compound; space group; case; theory; close anti-site pair energy [eV]
Zn9Ag2Sr3; Immm; (Ag_Zn + Zn_Ag) defect complex, charge: 0; DFT (r2SCAN); 0.03